Simulation summary

* MgCdGe2As4 (I-4), neutral Ge vacancy, site 2b at 0 0 0.5, Ge-rich: r²SCAN+rVV10 (remark: ends as As on Ge's site beside a vacancy of As) change in net magnetisation 0.0 Bohr magnetons
* MgGeTeO6 (P-31c), neutral Te vacancy, Te-rich: r2SCAN meta-GGA change in net magnetisation 0.0 Bohr magnetons
* monoclinic indium disilicate (C2/m), neutral silicon vacancy, Si-rich regime: r2SCAN meta-GGA change in net magnetisation 0.0 Bohr magnetons
* tetragonal Ni₂WC₈N₈ (I4/mcm), neutral carbon vacancy, C-rich regime: r2SCAN meta-GGA change in net magnetisation 0.0 Bohr magnetons
* La4Ni3O8 (I4/mmm), neutral Ni vacancy, site 4e at 0 0 0.12, Ni-rich: r²SCAN+U change in net magnetisation 0.0 Bohr magnetons
* rhombohedral PdNiF₆ (R3̄), neutral nickel vacancy, Ni-rich regime: r²SCAN+U change in net magnetisation 0.0 Bohr magnetons
* monoclinic GeSiS₃ (P2₁/c), neutral germanium vacancy, Ge-rich regime: r²SCAN+rVV10 change in net magnetisation 0.0 Bohr magnetons
* rhombohedral V₂Nb₂BaO₁₁ (R3̄m), neutral oxygen vacancy, 6c site (0, 0, 0.34), under O-rich conditions: r2SCAN meta-GGA change in net magnetisation 0.0 Bohr magnetons
* rhombohedral ScSb₃Te₆ (R3̄m), neutral tellurium vacancy, lattice site 3a (0 0 0), μ_Te at the Te-rich limit: r²SCAN+rVV10 change in net magnetisation 0.0 Bohr magnetons
* monoclinic Mo₂Y₅O₁₂ (C2), neutral oxygen vacancy, 4c site (0.16, 0.25, 0.08), under O-rich conditions: r²SCAN+U change in net magnetisation -2 Bohr magnetons
* triclinic BaSiB₂Se₆ (P1), neutral barium vacancy, Ba-rich regime: r2SCAN meta-GGA change in net magnetisation 0.0 Bohr magnetons
* tetragonal tristrontium silicate (P4/ncc), neutral silicon vacancy, Si-rich regime: r2SCAN meta-GGA change in net magnetisation 0.0 Bohr magnetons
* tetragonal CoBa₂Si₂O₇, neutral oxygen vacancy, 8f (0.08, 0.2, 0.82), under oxygen-rich growth conditions: r²SCAN+U change in net magnetisation 0.0 Bohr magnetons
* rhombohedral Hf₇Ba₂O₁₆ (R3̄), neutral barium vacancy, Ba-rich regime: r2SCAN meta-GGA change in net magnetisation 0.0 Bohr magnetons
* monoclinic Sr₂P₂S₆ (P2₁/c), neutral strontium vacancy, Sr-rich regime: r2SCAN meta-GGA change in net magnetisation 0.0 Bohr magnetons
* monoclinic Be₂Ge₂As₃P (C2), neutral germanium vacancy, Ge-rich regime: r2SCAN meta-GGA (remark: ends as As on Ge's site beside a vacancy of As) change in net magnetisation 0.0 Bohr magnetons